First-principles data

Task: estimate the PBEsol+SOC result for orthorhombic BaAuAl2 (space group #63).
Answer: plasma frequency ωp 3.8 eV, Fermi velocity vF (rms) 0.56 ×10⁶ m/s, spin-summed density of states at the Fermi energy 0.44 per eV per atom, electron–phonon coupling constant λ 0.38, transport electron-phonon coupling constant 0.37 and phonon energy at which the cumulative transport electron-phonon coupling reaches half its total 12 meV